DFT results

| compound | theory | remark | refractive index at 1550 nm |
|---|---|---|---|
| amorphous Sb43Ga17Ge10S30 | r2SCAN with HSE06's shift | a learned potential made the glass | 4.632 |
| amorphous Ge29Sb18Se53 | r2SCAN with HSE06's shift | a learned potential made the glass | 3.313 |
| a-Ge44Se56 | r2SCAN with HSE06's shift | a learned potential made the glass | 3.069 |
| a-As18Ge27Se55 | r2SCAN with HSE06's shift | a learned potential made the glass | 2.729 |
| amorphous Sb34Ge11Se55 | r2SCAN with HSE06's shift | a learned potential made the glass | 3.300 |
| a-As18Ge36Te46 | r2SCAN with HSE06's shift | a learned potential made the glass | 4.497 |
| a-As11Ge25Se29Te35 | r2SCAN with HSE06's shift | a learned potential made the glass | 3.495 |
| amorphous Ge34Se46Te20 | r2SCAN with HSE06's shift | a learned potential made the glass | 2.910 |
| amorphous Ge38Se54S8 | r2SCAN with HSE06's shift | a learned potential made the glass | 2.655 |
| a-Ge26S39Si35 | r2SCAN with HSE06's shift | a learned potential made the glass | 3.005 |
| a-As13Ge30S31Se26 | r2SCAN with HSE06's shift | a learned potential made the glass | 2.596 |
| amorphous As6Se68S26 | r2SCAN with HSE06's shift | a learned potential made the glass | 2.507 |
| a-As20Ge36Se25Te19 | r2SCAN with HSE06's shift | a learned potential made the glass | 3.864 |
| amorphous Ge46S35Se19 | r2SCAN with HSE06's shift | a learned potential made the glass | 3.016 |
| a-As5S40Se55 | r2SCAN with HSE06's shift | a learned potential made the glass | 2.445 |
| a-P10S13Se77 | r2SCAN with HSE06's shift | a learned potential made the glass | 2.522 |
| amorphous Ag21Te70Se9 | r2SCAN with HSE06's shift | a learned potential made the glass | 5.414 |
| a-As37Ga23S40 | r2SCAN with HSE06's shift | a learned potential made the glass | 2.844 |
| a-In8Sb7Se24Te61 | r2SCAN with HSE06's shift | a learned potential made the glass | 4.435 |
| a-As24Ge6In16Te54 | r2SCAN with HSE06's shift | a learned potential made the glass | 3.924 |
| a-In17Te83 | r2SCAN with HSE06's shift | a learned potential made the glass | 4.504 |